| Crystal | Space group | Theory | Unit cell volume [Å³] | Number of atoms in the cell |
|---|---|---|---|---|
| Mg6CoMnO8 | P4/mmm | r²SCAN+U | 153.4 | 16 |